DFT results

LaV0.625Sc0.375O3 (P21/c), random alloy / r2SCAN+U / mean absolute spin magnetic moment within V atomic spheres 1.49 μB
(GdₓBi₁₋ₓ)₂Sn₂O₇ (x = 0.375) (Fd3̄m), random alloy / r²SCAN (remark: The cell didn't keep the structure that is given, since the atoms of one kind of site moved 0.25 Å together, so its values are those of a distorted form) / mean absolute spin magnetic moment within Gd atomic spheres 6.85 μB
YTi0.25Mn0.75O3 (Pnma), random alloy / r2SCAN+U / mean absolute spin magnetic moment within Mn atomic spheres 3.64 μB / mean absolute spin magnetic moment within Ti atomic spheres 0.06 μB
ZnₓCr₁₋ₓTe (x = 0.733) (F4̄3m), random alloy / r2SCAN+rVV10 / mean absolute spin magnetic moment within Cr atomic spheres 3.63 μB